[DFT-r2SCAN] orthorhombic InLiS2 (remark: signs depend on the cell's orientation): bare electronic contribution to r33 = -2.00 pm/V, bare electronic contribution to r23 = 0.89 pm/V, bare electronic contribution to r51 = 0.91 pm/V, bare electronic contribution to r13 = 0.92 pm/V, bare electronic contribution to r42 = 0.85 pm/V
[r2SCAN and r2SCAN+rVV10] SrCaMgBi2 intermetallic in Cmc21 (remark: signs depend on the cell's orientation): bare electronic contribution to r33 = 1.30 pm/V, bare electronic contribution to r23 = -0.73 pm/V, bare electronic contribution to r51 = 0.90 pm/V, bare electronic contribution to r42 = -0.72 pm/V, bare electronic contribution to r13 = 0.90 pm/V
[DFT-r2SCAN] BaSrBiSbO6 in R3 (remark: signs depend on the cell's orientation): bare electronic contribution to r33 = -0.40 pm/V, bare electronic contribution to r41 = 0.00 pm/V, bare electronic contribution to r22 = -0.19 pm/V, bare electronic contribution to r51 = -0.30 pm/V, bare electronic contribution to r11 = -0.04 pm/V, bare electronic contribution to r13 = -0.28 pm/V
[r2SCAN and r2SCAN+rVV10] La2SSe2 in Cmc21 (remark: signs depend on the cell's orientation): bare electronic contribution to r13 = 1.21 pm/V, bare electronic contribution to r51 = 1.24 pm/V, bare electronic contribution to r33 = -1.82 pm/V, bare electronic contribution to r23 = -0.62 pm/V, bare electronic contribution to r42 = -0.67 pm/V
[r2SCAN and r2SCAN+rVV10] SbPS in P1 (remark: signs depend on the cell's orientation): bare electronic contribution to r21 = 1.48 pm/V, bare electronic contribution to r33 = 2.45 pm/V, bare electronic contribution to r22 = -0.28 pm/V, bare electronic contribution to r11 = -1.34 pm/V, bare electronic contribution to r62 = 1.31 pm/V, bare electronic contribution to r41 = 0.69 pm/V
[DFT-r2SCAN] α-O8W2Zr (remark: signs depend on the cell's orientation): bare electronic contribution to r41 = 0.06 pm/V
[DFT-r2SCAN] La4Ga6O15 in Ima2 (remark: signs depend on the cell's orientation): bare electronic contribution to r42 = -0.10 pm/V, bare electronic contribution to r51 = -0.04 pm/V, bare electronic contribution to r13 = -0.04 pm/V, bare electronic contribution to r23 = -0.10 pm/V, bare electronic contribution to r33 = 0.16 pm/V
[DFT-r2SCAN] MgZn4O5 (magnesium zinc oxide) in P3m1 (remark: signs depend on the cell's orientation): bare electronic contribution to r33 = -3.39 pm/V, bare electronic contribution to r13 = 1.24 pm/V, bare electronic contribution to r51 = 1.25 pm/V, bare electronic contribution to r22 = -0.19 pm/V
[DFT-r2SCAN] ScNbO4 in Pnc2 (remark: signs depend on the cell's orientation): bare electronic contribution to r42 = 0.60 pm/V, bare electronic contribution to r33 = 0.60 pm/V, bare electronic contribution to r23 = 0.54 pm/V, bare electronic contribution to r51 = 0.39 pm/V, bare electronic contribution to r13 = 0.35 pm/V
[DFT-r2SCAN] MgSnN2 (magnesium tin nitride) in I-42d (remark: signs depend on the cell's orientation): bare electronic contribution to r63 = -0.79 pm/V, bare electronic contribution to r41 = -0.74 pm/V
[DFT-r2SCAN] ZnGaAlSe4 in I-4 (remark: signs depend on the cell's orientation): bare electronic contribution to r63 = -2.59 pm/V, bare electronic contribution to r41 = -2.53 pm/V, bare electronic contribution to r51 = 0.34 pm/V, bare electronic contribution to r13 = 0.35 pm/V
[DFT-r2SCAN] Ag2CdS2Se2Si in C2 (remark: signs depend on the cell's orientation): bare electronic contribution to r43 = 1.09 pm/V, bare electronic contribution to r32 = 1.04 pm/V, bare electronic contribution to r52 = 0.90 pm/V, bare electronic contribution to r63 = 0.91 pm/V, bare electronic contribution to r12 = -0.14 pm/V, bare electronic contribution to r41 = 0.93 pm/V
[r2SCAN and r2SCAN+rVV10] C4H8ClLiO2 in P212121 (remark: signs depend on the cell's orientation): bare electronic contribution to r63 = -0.02 pm/V, bare electronic contribution to r52 = -0.02 pm/V, bare electronic contribution to r41 = -0.02 pm/V
[r2SCAN and r2SCAN+rVV10] BaS2Se in P-421m (remark: signs depend on the cell's orientation): bare electronic contribution to r63 = 0.16 pm/V, bare electronic contribution to r41 = 0.17 pm/V
[DFT-r2SCAN] NaO7P2Y in P21 (remark: signs depend on the cell's orientation): bare electronic contribution to r22 = 0.56 pm/V, bare electronic contribution to r32 = -0.30 pm/V, bare electronic contribution to r12 = -0.28 pm/V, bare electronic contribution to r61 = -0.29 pm/V, bare electronic contribution to r43 = -0.30 pm/V, bare electronic contribution to r41 = -0.06 pm/V
[DFT-r2SCAN] SmZrF7 (samarium zirconium fluoride) in P21 (remark: signs depend on the cell's orientation): bare electronic contribution to r22 = -0.03 pm/V, bare electronic contribution to r32 = 0.02 pm/V, bare electronic contribution to r43 = 0.02 pm/V, bare electronic contribution to r12 = 0.01 pm/V, bare electronic contribution to r52 = 0.05 pm/V, bare electronic contribution to r41 = 0.05 pm/V
[r2SCAN and r2SCAN+rVV10] SSeW in P-6m2 (remark: signs depend on the cell's orientation): bare electronic contribution to r22 = 0.25 pm/V
[DFT-r2SCAN] B6Ga4O15 in R3 (remark: signs depend on the cell's orientation): bare electronic contribution to r33 = -0.56 pm/V, bare electronic contribution to r13 = 0.58 pm/V, bare electronic contribution to r51 = 0.54 pm/V, bare electronic contribution to r22 = -0.05 pm/V, bare electronic contribution to r11 = 0.20 pm/V, bare electronic contribution to r41 = 0.00 pm/V
[DFT-r2SCAN] Y3AlS6 (yttrium aluminum sulfide) in Cmc21 (remark: signs depend on the cell's orientation): bare electronic contribution to r33 = 0.85 pm/V, bare electronic contribution to r23 = -0.52 pm/V, bare electronic contribution to r42 = -0.50 pm/V, bare electronic contribution to r13 = -0.50 pm/V, bare electronic contribution to r51 = -0.51 pm/V
[r2SCAN and r2SCAN+rVV10] Ag3SSe3V in R3m (remark: signs depend on the cell's orientation): bare electronic contribution to r13 = 0.73 pm/V, bare electronic contribution to r33 = 1.13 pm/V, bare electronic contribution to r51 = 0.70 pm/V, bare electronic contribution to r22 = 0.10 pm/V
[DFT-r2SCAN] BaAg2SnS4 (barium silver tin sulfide) in I222 (remark: signs depend on the cell's orientation): bare electronic contribution to r41 = 1.07 pm/V, bare electronic contribution to r52 = 1.01 pm/V, bare electronic contribution to r63 = 0.90 pm/V
[DFT-r2SCAN] N2O3Zr3 in Cm (remark: signs depend on the cell's orientation): bare electronic contribution to r62 = 1.07 pm/V, bare electronic contribution to r53 = -0.94 pm/V, bare electronic contribution to r21 = 0.86 pm/V, bare electronic contribution to r31 = -0.85 pm/V, bare electronic contribution to r11 = 0.25 pm/V, bare electronic contribution to r23 = 0.08 pm/V
[DFT-r2SCAN] Rb2Al2Si3O10 in Fdd2 (remark: signs depend on the cell's orientation): bare electronic contribution to r33 = 0.09 pm/V, bare electronic contribution to r13 = -0.06 pm/V, bare electronic contribution to r23 = 0.01 pm/V, bare electronic contribution to r51 = -0.06 pm/V, bare electronic contribution to r42 = 0.01 pm/V
[DFT-r2SCAN] Al2SSi in I-42d (remark: signs depend on the cell's orientation): bare electronic contribution to r63 = 1.69 pm/V, bare electronic contribution to r41 = 1.59 pm/V